Simulation summary

- WN (P63/mmc): SevenNet-0 (machine-learned potential) unit-cell volume 82.81 Å³, number of atoms in the cell 8
- PtPdSnSi (Pmc2_1, #26): PET-OMat-S (machine-learned potential) cell volume (Z = 2) 143.5 Å³, volume per atom 17.94 Å³
- Bi3SbSe2Te4 (Cm): PBEsol volume of the unit cell 624.3 Å³, number of atoms in the cell 20
- Tl2ZrSe3 (P2_1/m, #11): r2SCAN volume of the unit cell 346.3 Å³, number of formula units Z 2
- Mg3Hf3NiPd5 (Cmm2, #35): PBEsol volume of the unit cell (Z = 2) 402.9 Å³, volume per atom 16.79 Å³
- Ge9C (Imm2, #44): PBE conventional cell volume (20 atoms) 427.4 Å³
- SnSi3O8 (C2): SevenNet-0 (machine-learned potential) unit cell volume (24 atoms) 397.0 Å³
- Mg2Zn3O5 (Imm2): MACE-MPA-0 (machine-learned potential) unit cell volume 245.9 Å³, number of formula units Z 2